Computed values

Mn2BaO3 [#71], neutral V_O by r2SCAN with the RPA's correction -> vacancy formation energy for the most electronegative species with RPA correction 5.31 eV